- GeSi [P$\bar{6}$m2]: hybrid DFT (HSE06) calculated E$_{gap}$ 0.94 eV [experiment: Si0.5Ge0.5 (alloy, amorphous): optical gap = 1.45 eV (film, hydrogenated a-Si,Ge:H, about 50 at.% Ge, glow discharge, Tauc plot)]